First-principles data

triclinic Cu₉(PO₄)₈ [P-1, No. 2] by r²SCAN+U → ΔEf -1.63 eV/atom
triclinic MnSnF₆ [P-1, No. 2] by r2SCAN → ΔEf -2.82 eV/atom
monoclinic SrSnSe₂ [Cm, No. 8] by vdW-DF → ΔEf -1.44 eV/atom
trigonal Pb₂Hg₄SSe₅ [P3m1, No. 156] by PBEsol → ΔEf -0.24 eV/atom
orthorhombic CaAuSn [Pnma, No. 62] by r2SCAN → ΔEf -0.80 eV/atom
ZrTa4Mn5 [P4/mmm] by r2SCAN → ΔEf -0.07 eV/atom
tetragonal barium diselenide [I4₁/amd, No. 141] by r²SCAN+rVV10 → ΔEf -1.58 eV/atom
triclinic LiBa₂Mg₂Al₅N₈ [P-1, No. 2] by HSE06 → ΔEf -1.12 eV/atom